Hg₂OCl₂ (P1̄) by r2SCAN+D4 => unit-cell volume (Z = 2) 233.2 Å³
HfPt₂Se₄Te₂ (P1) by rev-vdW-DF2 => volume of the unit cell (Z = 1) 217.7 Å³
SbIn (C2/m) by revPBE => cell volume (4 atoms) 117.2 Å³
NaGe₂N₃ (Cmc2₁) by r2SCAN+D3(BJ)-ATM => cell volume (24 atoms) 290.2 Å³
CsMnF₄ (R3̄) by GGA-PBE => cell volume V (hexagonal axes, 54 atoms) 1118 Å³
infinite-layer SrFeO₂ (P4/mmm) by r²SCAN => volume of the unit cell (4 atoms) 54.92 Å³
NiIr₃Pt₃Au₃ (R3̄m) by r²SCAN => volume of the conventional unit cell (hexagonal axes) 915.0 Å³, number of formula units Z 6
Nb₃Zn₂In (P4/mmm) by r2SCAN+SOC => conventional cell volume (6 atoms) 102.2 Å³
HfZr2TaO8 (P-4m2) by GGA-PBEsol => cell volume 129.8 Å³, number of atoms in the cell 12, volume per atom 10.81 Å³
YPd₂In₇ (I4/mmm) by r²SCAN => unit cell volume (20 atoms) 456.4 Å³
MnVO5 (Cm) by r2SCAN+U => unit cell volume 179.3 Å³, number of atoms in the cell 14
CaAl2Si2O8 (P-3) by r²SCAN => volume of the conventional unit cell (Z = 1) 166.5 Å³, volume per atom 12.81 Å³
LiZrIrSn (F4̄3m) by GGA-PBEsol => unit cell volume 264.0 Å³, number of formula units Z 4, volume per atom 16.50 Å³
ZrIr₄PtAl₂ (P4/mmm) by r²SCAN => unit-cell volume (Z = 1) 117.1 Å³
InPd₄Sb₃ (Imm2) by r²SCAN => unit cell volume (16 atoms) 325.9 Å³
cubic Mg₂Ge by PET-OMat (a learned potential that was trained on PBE), at its own relaxed structure and not DFT's => cell volume 263.3 Å³, number of atoms in the cell 12
K3TaSe6 (P1) by GGA-PBEsol => cell volume 623.6 Å³, number of atoms in the cell 20, volume per atom 31.18 Å³
Ba₂Sb₂O₂Te₃ (C2/m) by r²SCAN => unit cell volume 541.3 Å³, number of formula units Z 2
ordered Hf₁.₅Zr₀.₅CN (P4/mmm) by GGA-PBEsol => volume of the unit cell (8 atoms) 95.44 Å³
Sc2O3 (P-421c) by GGA-PBEsol => volume of the unit cell (Z = 4) 283.5 Å³
Sr2Ni3ZnGe4 (P-4m2) by HSE => conventional cell volume (10 atoms) 178.5 Å³
Mg₅In (R32) by r²SCAN => cell volume (hexagonal axes) 404.7 Å³, number of formula units Z 3
cubic KCdF₃ by GGA-PBEsol => unit-cell volume (5 atoms) 84.04 Å³
RuTiCN (P6₃mc) by MACE-MPA-0 (machine-learned potential) => volume of the unit cell (Z = 2) 78.49 Å³
MnPt₄Zn₃ (Pmmm) by r²SCAN => unit cell volume 114.8 Å³, number of atoms in the cell 8
ordered Ga₀.₂₅Al₀.₇₅As (Amm2) by GGA-PBEsol => conventional cell volume 366.0 Å³, number of atoms in the cell 16
NaIrSi₃ (I4mm) by GGA-PBEsol => cell volume 166.7 Å³, number of formula units Z 2
ZrNbCB (P4/mmm) by WC => unit cell volume 49.57 Å³, number of atoms in the cell 4, volume per atom 12.39 Å³
In₄Se₃ (R3̄m) by r²SCAN => unit cell volume (hexagonal axes, 21 atoms) 552.2 Å³
half-Heusler MgPtSb (F4̄3m) by r²SCAN => unit cell volume (Z = 4) 249.2 Å³
Sc₂CuAl₃ (P3m1) by GGA-PBEsol => cell volume (6 atoms) 103.8 Å³
hexagonal Sc₃In by B3LYP => volume of the unit cell (8 atoms) 188.0 Å³, volume per atom 23.50 Å³